First-principles data

WMnCo2 [Cmcm], no spin | r²SCAN | density: 12.82 g/cm³ | cohesive energy: 4.84 eV/atom | states at Fermi level: 0.656 per eV per atom
Na2UHfN4 [P2/m] | r²SCAN | energy above hull: 0.0 meV/atom | cohesive energy: 5.45 eV/atom | density: 7.84 g/cm³ | formation energy with spin-orbit coupling: -1.340 eV/atom
tetragonal As4CdSi2Zn [#82], neutral missing arsenic atom (v_{As}), As-rich | r²SCAN | unrelaxed formation energy: 3.35 eV
monoclinic C5H9ClN6O2 [#4] | r²SCAN+rVV10 | electrons per atom (filled shells, N 2p): 3.4 | band centre from the valence band top (filled shells, N 2p): -5.49 eV | electrons per atom (filled shells, Cl 3p): 5.7 | band centre from the valence band top (filled shells, Cl 3p): -1.03 eV
Na2InO2F [Pmmn] | r²SCAN | nearest neighbours (In–O): 2.12 Å | nearest neighbours (Na–F): 2.27 Å
Ba2As6O11 [P1] | r²SCAN | energy above hull: 0.0 meV/atom | cohesive energy: 4.56 eV/atom | density: 4.65 g/cm³
monoclinic Cl4LiSc [#10] | r²SCAN (remark: doubtful: it includes the strain energy of another functional's geometry) | formation energy: -2.29 eV per atom
tetragonal AlFeMn [#107] | r²SCAN | gain of a spin spiral over the lowest collinear order: 4.0 meV per magnetic atom | twist of the spin spiral: 176 ° per nm | period of the spin spiral: 20 Å | angle from collinear of the spiral's nearest spins that turn: 37 °